Computed values

Ba2 Cl1 H1 Sb2 (Pm, No. 6); r²SCAN+rVV10; total magnetic moment per formula unit: 0.00 μB
Mg1 Te4 Y2 (Fd-3m, No. 227); r²SCAN; total magnetic moment: 0.00 μB/formula unit
Ga1 Ge2 Ti2 (P4/mbm, No. 127); r²SCAN (remark: the magnetic order is undecided); magnetic moment: 0.91 μB per formula unit
Ga1 Rh1 Se3 (R3m, No. 160); r²SCAN+rVV10; net magnetic moment: 0.00 μB per formula unit
Ba1 Br6 Ca2 (P-31m, No. 162); r²SCAN; total spin moment: 0.00 μB/formula unit
Rb2ZrOS2 (Cmcm); r²SCAN+rVV10; total spin moment: 0.00 μB per formula unit
Al3 Fe4 Si1 (P4/mmm, No. 123); GGA-PBEsol (remark: other calculations of this phase find no net moment); total spin moment per formula unit: 1.60 μB
Al1 Co1 Cu1 Ni1 (I-4m2, No. 119); r²SCAN (remark: another spin order may be lower); magnetic moment: 1.81 μB per formula unit
Fe1 Ir5 Sr2 Th2 (C2/m, No. 12); r²SCAN; net magnetisation per formula unit: 0.00 Bohr magnetons
Fe1 O9 P3 Tl1 (P1, No. 1); r²SCAN+U; magnetic moment per formula unit: 0.00 μB
InTe5 (Cm); r²SCAN+rVV10; total spin moment: 0.00 μB/formula unit
GdPd4B4 (P42/nmc); PBE+U (remark: another spin order may be lower); magnetic moment: 7.24 μB/formula unit